Calculated properties

We ran DFT (r2SCAN) on PdAu2Zn6 [C2/m, No. 12] and found that its unit cell volume (Z = 2) is 264.6 Å³ and its volume per atom is 14.70 Å³.
When rock-salt HfC [Fm-3m] is calculated with AM05, the unit cell volume is 97.26 Å³ and the number of formula units Z is 4.